Computed values

We ran HSE06 on Ni2(SO4)3 (nickelic sulfate) in C2/c, monoclinic and found that its calculated minimum vertical gap between the valence and conduction bands is 0.35 eV.

When Cu2HfSTe2 in C2/m, monoclinic is calculated with r2SCAN, the formation enthalpy is -0.73 eV per atom.